Calculations on ordered Zn₀.₂₅Cd₀.₇₅Se (space group P4̄3m) with PBEsol yield a mean linear thermal expansion coefficient at 300 K of 5.031 10⁻⁶/K, a mean Grüneisen parameter at 300 K of 0.560, a heat capacity at constant pressure at 300 K of 48.06 J/(mol K) and an entropy at 298.15 K of 82.74 J/(mol K).